{"formula": "(110)-oriented AlY3O6 surface", "sg": "Cmc2_1", "xc": "r2SCAN+rVV10", "surface semilocal ionisation energy [eV]": 5.48, "surface semilocal electron affinity [eV]": 0.43}
{"formula": "(100)-oriented SnCdLi2S4 surface", "sg": "C2/m", "xc": "r2SCAN+rVV10", "remark": "about 0.7 eV more on a face of like energy", "surface semilocal ionisation energy [eV]": 5.91, "surface semilocal electron affinity [eV]": 3.99}
{"formula": "(211)-oriented pyrochlore Hf2La2O7 surface", "sg": "Fd-3m", "case": "against: GaAs", "xc": "DFT (r2SCAN)", "remark": "a learned potential puts a cut that couldn't be used 0.46 J/m² lower", "surface semilocal ionisation energy [eV]": 5.62, "surface semilocal electron affinity [eV]": 0.86}
{"formula": "(110)-oriented chalcopyrite GaLiTe2 surface", "sg": "I-42d", "xc": "r2SCAN+rVV10", "surface semilocal ionisation energy [eV]": 5.61, "surface semilocal electron affinity [eV]": 3.66}
{"formula": "(0001)-oriented CdI2-type HfS2 surface", "xc": "r2SCAN+D3", "surface semilocal ionisation energy [eV]": 6.51, "surface semilocal electron affinity [eV]": 5.16}
{"formula": "(100)-oriented In2CdS4 surface", "sg": "Fd-3m", "xc": "r2SCAN+rVV10", "remark": "about 0.3 eV more on a face of like energy", "surface semilocal ionisation energy [eV]": 6.43, "surface semilocal electron affinity [eV]": 4.62}